{"compound": "intermetallic SrAu2Ga", "space_group": "R-3m", "method": "DFT (r2SCAN)", "E_above_hull [meV per atom]": 87, "cohesive energy per atom [eV/atom]": 3.48, "density of states at the Fermi energy [per eV per atom]": 0.40, "bare Sommerfeld coefficient [mJ/(mol K²)]": 3.80, "ρ_calc [g/cm³]": 9.65, "DFT+SOC formation energy [eV/atom]": -0.622}